Computed values

With r2SCAN, we obtain for ErPdGa (No. 62) a modulus of rigidity of 28.1 GPa, a tensile modulus of 77.5 GPa, a Poisson's ratio of 0.38, a volumetric mass density of 10 g/cm3, a bulk modulus under hydrostatic loading of 107 GPa and an elastic anisotropy (universal index) of 1.3.
With HSE06, we obtain for Rb2PO3F (Pnma) a high-frequency dielectric constant ε$_∞$ of 2.19, an index of refraction of 1.48, an optical birefringence of 0.024, an optical reflectivity at photon energies below E$_g$ of 0.038 and an electronic polarizability α$_e$ of 8.61 Å³ per formula unit.
Calculations on a RuSb$_2$(110)/TaRuSb(110) stack with r2SCAN+rVV10 with HSE06 band edges yield a valence band step from TaRuSb to RuSb$_2$ of 0.08 eV and a conduction band step from TaRuSb to RuSb$_2$ of -0.65 eV.
With r2SCAN+rVV10, we obtain for Mo$_3$Ga(100)/CaGe$_2$O$_5$(100) (remark: this method failed a lab check: work of separation) an interfacial work of separation of 2.32 J/m2.
Calculations on GeTe$_2$ (No. 60) with LDA yield an average volume per atom of 28.2 Å³ per atom.
With r2SCAN+rVV10, we obtain for NpB2O6 (C2) an effective hole mass 27° away from the [101] direction of 29 m₀.
Calculations on C$_{12}$H$_9$Br$_2$NO$_2$S (No. 2) with r2SCAN+rVV10 yield an energy above the convex hull of 306 meV/atom, a cohesion energy of 4.92 eV/atom and a volumetric mass density of 2.08 g/cm3.
Calculations on CsBaAsSe$_4$ (No. 11) with r2SCAN+rVV10 yield a theoretical VBM–CBM gap of 1.16 eV.
With r2SCAN+D3(BJ), we obtain for C$_{18}$H$_{10}$Cl$_2$As$_2$O$_4$ (No. 14) a volumetric mass density of 2.090 g/cm3, a mean distance to the closest neighbouring atom of 1.234 Å, a lattice parameter a of 14.50 Å, a cell length b of 3.451 Å, a length of lattice vector c of 17.87 Å and a β angle of the conventional unit cell of 114.8 deg.
Calculations on NdZn$_2$Si$_2$ (No. 139) with r2SCAN yield an average volume per atom of 18.1 Å³ per atom.
With HSE06, we obtain for Cu$_2$SnCl$_6$ (No. 148) a theoretical lowest direct bandgap of 2.06 eV, a theoretical fundamental gap including spin–orbit effects of 2.00 eV and a theoretical minimum direct band gap with spin-orbit coupling of 2.00 eV.
Calculations on PtSnTe (100) (No. 198) with r2SCAN yield an electron work function of 4.60 eV.
Calculations on TaNb2Fe5B2 (P4/mbm) with r2SCAN yield a plasma energy of 2.50 eV, an rms electron group velocity at E$_F$ of 2.83 ×10⁵ m/s, a ρλ of 25.0 ×10⁻¹⁶ Ω m², a ħω_p,min of 1.33 eV, a maximum plasma energy ħω_p of 3.90 eV and a ρ$_{0λ}$ along the best axis of 11.3 ×10⁻¹⁶ Ω m².
With r2SCAN, we obtain for N migration by the vacancy mechanism in ZrO2 (P21/c) (monoclinic, on O's site, paired with a vacancy of O, charge -1) a migration barrier along [0 1 0] of 2.69 eV, a highest transition state energy for dopant hopping of 2.59 eV, an upper limit of the migration energy within the (1 0 0) plane of 2.82 eV and a migration barrier ΔE$_m$ in all three dimensions (upper limit) of 2.95 eV.
Calculations on HgIn2NpCl6 (R3) with r2SCAN+rVV10 shifted to the HSE06 gap yield a refractive index perpendicular to the c axis at 589 nm of 2.21 and a refractive index for 589 nm light polarised parallel to the c-axis of 2.50.
Calculations on MgZn2Se3 (Imm2) with HSE06 yield a theoretical lowest direct bandgap of 2.82 eV and a theoretical fundamental gap including spin–orbit effects of 2.69 eV.